DFT results

TiCrIrGa intermetallic (F-43m) was studied in DFT-r2SCAN, where its bulk modulus (K) equals 161 GPa.
Within DFT-r2SCAN, Na2MgInF7 (sodium magnesium indium fluoride) (Pnma) is found to have a bulk modulus (K) of 56.6 GPa.
Within DFT-r2SCAN, Ca10Ge6F (I-42m) is found to have a bulk modulus (K) of 44.1 GPa.
SrGeIrO5 (C2/c) was studied in DFT-r2SCAN, where its bulk modulus (K) equals 120 GPa.